Simulation summary

NpNF (space group Pmmn) by DFT-r2SCAN -> E_hull 0.0 meV atom⁻¹, E_coh per atom 6.12 eV atom⁻¹, density 10.33 g/cc, energy of formation including the spin-orbit interaction -2.767 eV atom⁻¹